Calculated properties

r2SCAN gives PbTlTa₂Hf₅B₁₀ (space group P3m1) a mean surface energy of the equilibrium morphology of 0.73 J/m², a percentage area of the main crystallographic form in the equilibrium habit of 81 % and an elongation of the equilibrium crystal habit of 1.